With r²SCAN+SOC, we obtain for LaPd4Cu (space group Cmmm) a DOS near EF (about ±0.2 eV) of 0.424 states/eV per atom.